Simulation summary

Task: estimate the r2SCAN meta-GGA result for Li2SnGeSe4 [Cm].
Answer: volume of the conventional unit cell 400.2 Å³ and number of atoms in the cell 16

Q: What does r2SCAN meta-GGA give for Mn8PdAu [P4/mmm]?
A: The volume of the conventional unit cell (10 atoms) is 151.4 Å³.